Computed values

compound; space group; system; method; remark; E − E(Imm2 ordering) [meV/atom]
PdRb2SSe; C2/m, no. 12; C2/m-ordered, unlike-pair fraction 50%; r²SCANh; doubtful: it includes the strain energy of another functional's geometry; -0.816